Simulation summary

r²SCAN predicts that BaLa₃Ru (Amm2, No. 38) has an E_hull of 66 meV/atom, a cohesive energy per atom of 4.18 eV/atom, a density of states at the Fermi level of 0.78 per eV per atom, a γ_band of 9.20 mJ/(mol K²) and a crystallographic density Dx of 5.56 g/cm³.
r²SCAN gives Ag₂PuS₃ (Immm, No. 71) an E_hull of 17 meV/atom, a cohesive energy per atom of 3.94 eV/atom, a density of states at the Fermi level of 0.46 per eV per atom, a γ_band of 6.54 mJ/(mol K²), a crystallographic density Dx of 7.41 g/cm³ and an E_form (SOC) of -0.964 eV/atom.
r²SCAN gives Y₂Sc₂C (P3̄m1, No. 164) an E_hull of 75 meV/atom, a cohesive energy per atom of 5.05 eV/atom, a density of states at the Fermi level of 0.54 per eV per atom, a γ_band of 6.30 mJ/(mol K²) and a crystallographic density Dx of 3.92 g/cm³.
r²SCAN predicts that ScAg₃Au (Cm, No. 8) has an E_hull of 44 meV/atom, a cohesive energy per atom of 3.54 eV/atom, a density of states at the Fermi level of 0.33 per eV per atom, a γ_band of 3.90 mJ/(mol K²), a crystallographic density Dx of 10.6 g/cm³ and an E_form (SOC) of -0.333 eV/atom.